Calculated properties

ScNbSn4 in I422 by DFT-PBEsol -> volume of the unit cell (Z = 2) 274.2 Å³